Simulation summary

We ran r²SCAN+U on Cs2NaCrF6 (cesium sodium chromium fluoride) (R-3m, No. 166) (at 300 K) and found that its frequency below which phonons contribute 50% of κ_L is 35 1/cm and its frequency below which phonons contribute 90% of κ_L is 86 1/cm.
When Cs3B13H16 (P23, No. 195) is calculated with r²SCAN, the largest electronic linear electro-optic coefficient r^el is 0.02 pm/V and the index of refraction (n) is 1.541.
When the Co-Ni-Sn compound Co3Ni3Sn2 (Pm, No. 6) is calculated with GGA-PBEsol, the volume per atom is 12.4 Å³/atom.
When the Ca-La-Cu compound CaLaCu2 (P21/m, No. 11) is calculated with r²SCAN, the minimum Cu–Cu interatomic distance is 2.53 Å, the shortest La–Cu bond length is 2.94 Å and the shortest Ca–Cu bond length is 3.05 Å.
We ran r²SCAN+D3(BJ)+SOC on the (010) surface of CsSnFBr2 (P21/m) (10.9 Å film) and found that its surface ionization potential is 5.13 eV.
When Tl3V2F7 (thallium vanadium fluoride) (I4/mmm, No. 139) is calculated with r²SCAN+U, the formation enthalpy is -2.48 eV per atom.
When the Ca-Mg-Ga compound Ca4MgGa3 (P4/mmm, No. 123) is calculated with r²SCAN, the bulk elastic modulus is 37 GPa.
We ran r²SCAN+rVV10 on Nb4GaC3 (niobium gallium carbide) (P63/mmc, No. 194) and found that its ω_p,mid/ω_p,max (principal values) is 1, its solar absorptance α_s (flat surface) is 44 %, its light transmittance τ_v of a layer of thickness 200 nm under daylight illumination is 0.00 %, its Q_LSP (−ε′/ε″) at 555 nm is 0.00, its reflectance (555 nm) is 59 % and its difference in reflectivity between polarization directions at a wavelength of 555 nm is 10 points.
When TaBa3P3O (Pnma, No. 62) is calculated with HSE, the calculated smallest direct gap is 1.78 eV, the calculated energy gap including spin-orbit interaction is 1.74 eV and the calculated smallest same-k valence-to-conduction gap with SOC is 1.77 eV.
We ran HISS on the (100) surface of ordered Mg0.4Cd0.6Te (Imm2, No. 44) (9.2 Å film) (remark: doubtful: it includes the strain energy of another functional's geometry) and found that its E_surf is 0.31 J m-2.
When the (100) surface of AgLaOSe (P4/nmm, No. 129) (6.1 Å film) is calculated with HSE, the surface ionization potential is 3.99 eV.
We ran r²SCAN on NdHF10B2 (P21/m, No. 11) and found that its 11 component of the elastic stiffness tensor in Voigt notation is 58.2 GPa, its 12 component of the elastic stiffness tensor in Voigt notation is 28.4 GPa, its 13 component of the elastic stiffness tensor in Voigt notation is 31.6 GPa, its 22 component of the elastic stiffness tensor in Voigt notation is 79.3 GPa, its 23 component of the elastic stiffness tensor in Voigt notation is 43.4 GPa and its 33 component of the elastic stiffness tensor in Voigt notation is 62.9 GPa.
When the Hf-Ti-Zn compound Hf4TiZn3 (P4/mmm, No. 123) is calculated with r²SCAN, the formation enthalpy is -0.17 eV per atom.
When Li hopping between interstitial positions in β-silicon nitride (1+ charge state) is calculated with HSE (remark: this method missed its lab check), the migration energy E_m parallel to [0 0 1] is 0.03 eV.
When electrons in C6H12CaO14P2 (P-1) is calculated with r²SCAN + spin-orbit coupling, the thermoelectric power (TEP) at 300 K with doping of 1e+18 per cubic centimetre is -657 uV/K, the thermoelectric power (TEP) at 300 K with doping of 1e+19 per cubic centimetre is -459 uV/K, the thermoelectric power (TEP) at 300 K with doping of 1e+20 per cubic centimetre is -261 uV/K and the thermoelectric power (TEP) at 300 K with doping of 1e+21 per cubic centimetre is -73 uV/K.
We ran PET-MAD-S 1.6 (machine-learned potential) on Ti4InGaC2 (R-3m) and found that its formation enthalpy is -0.84 eV per atom.
When Li2MnSnCl6 (lithium manganese tin chloride) (R3, No. 146) is calculated with r²SCAN+U shifted to the HSE06 gap, the refractive index perpendicular to the c axis at 589 nm is 1.99 and the RI at 589 nm (along c) is 1.98.
When the (310) surface of PdSe2O5 (C2/c, No. 15) (top layer Se (out of SeO2), then 2 O, O, 2 O (out of SeO2) and Pd2Se2) is calculated with r²SCAN+rVV10, the direction-averaged surface stress (tensile positive) is 0.1 N/m.
When BeGeN2 (I-42d, No. 122) is calculated with r²SCAN, the lowest optical phonon frequency at Γ (imaginary shown as negative) is 267.7 1/cm, the lattice thermal conductivity at 300 K, averaged over x, y and z is 76.66 W/(m·K), the κ_ph(300 K) perpendicular to the c axis is 72.19 W/(m·K), the c-axis lattice thermal conductivity at 300 K is 85.60 W/(m·K) and the mean phonon thermal conductivity κ_ph at 300 K, excluding phonon-isotope scattering is 93.31 W/(m·K).
We ran r²SCAN on MoRe2N (molybdenum rhenium nitride) (P-6m2, No. 187) and found that its formation enthalpy is -0.21 eV per atom.
We ran r²SCAN+rVV10 on Rb3KAg2P2 (rubidium potassium silver phosphide) (Pm, No. 6) and found that its P 3p orbital occupancy per atom is 4.6 and its occupied P 3p band center relative to the valence band maximum is -1.08 eV.
We ran r²SCAN with HSE06 band edges on Sn replacing Si (Sn_Si) in quartz (silica) (P3221, No. 154) and found that its number of unpaired electrons in the +1 charge state is 1, its number of unpaired electrons in the 0 charge state is 0.00, its number of unpaired electrons in the -1 charge state is 1 and its number of unpaired electrons in the -2 charge state is 0.00.
We ran r²SCAN+rVV10 on W3Te2Se2S2 (P3m1) and found that its N(E_F) with SOC is 0.04 per eV per atom.
We ran r²SCAN+rVV10 with HSE06 band edges on hexagonal GaN(0001)A/cubic Li2O(111) and found that its valence band offset ΔE_v (positive if lower in Li2O) is 1.70 eV and its conduction band offset ΔE_c (positive if lower in Li2O) is -1.76 eV.
When Ni2InP (Pmmn) is calculated with r²SCAN, the unscreened free-electron (Drude) plasma energy is 4.89 eV, the minimum unscreened plasma energy over polarizations is 3.54 eV, the lowest plasmon frequency is 17.48 eV, the solar absorptance of an opaque sample is 41 %, the VLT (10 nm film) is 24 % and the spectral width of the indefinite-permittivity range is 0.00 eV.
When C20H20AgF6N4Sb (I-4, No. 82) is calculated with r²SCAN+rVV10, the formation enthalpy is -0.36 eV per atom.
When the La-Mo-Fe compound LaMoFe11 (Imm2, No. 44) is calculated with r²SCAN, the La atomic magnetic moment μ(La) is -0.32 μ_B and the Mo atomic magnetic moment μ(Mo) is -0.85 μ_B.
We ran r²SCAN on the Ti-Ni-Ir compound Ti5Ni4Ir (P4/mmm, No. 123) and found that its ρλ along the worst axis is 89.1 ×10⁻¹⁶ Ω m².
We ran r²SCAN on the Ba-Al-Sn compound BaAlSn2 (Cmcm, No. 63) and found that its reflectance at a wavelength of 450 nm is 52 %, its reflectance at a wavelength of 550 nm is 51 %, its reflectance at a wavelength of 633 nm is 48 % and its reflectance at a wavelength of 650 nm is 49 %.
When In3Al2GaSb6 (indium aluminum gallium antimonide) (C2/m, No. 12) is calculated with HSE, the lowest optical phonon frequency at Γ (imaginary shown as negative) is 45.56 1/cm.
When K3TmP2O8 (P21/m, No. 11) is calculated with HSE (remark: 4f levels left out), the calculated energy band gap is 7.09 eV.
When Mg3NiO4 (magnesium nickel oxide) (Pm-3m, No. 221) (temperature: 300, mass of: Ni, mass: 24.3) is calculated with Boltzmann equation in r²SCAN+U, with Ni's mass set to 24.3 (remark: without scattering by spins), the orientation-averaged phonon thermal conductivity at 300 K from the Boltzmann transport equation using r²SCAN+U and a modified mass for one element is 58.98 W/(m·K), the lattice thermal conductivity along the most conductive direction at 300 K from the Boltzmann transport equation (r2SCAN+U, atomic mass of one element changed) is 58.98 W/(m·K), the lattice thermal conductivity along the least conductive direction at 300 K (BTE, r2SCAN+U, atomic mass of one element modified) is 58.98 W/(m·K), the lattice thermal conductivity anisotropy ratio κ_max/κ_min at 300 K (BTE, r2SCAN+U, one element's mass changed) is 1.00, the average isotopically pure lattice thermal conductivity at 300 K (BTE, r2SCAN+U, atomic mass of one element modified) is 65.11 W/(m·K) and the lattice thermal conductivity along the a axis at 300 K from the Boltzmann transport equation using r²SCAN+U, with the mass of one element altered is 58.98 W/(m·K).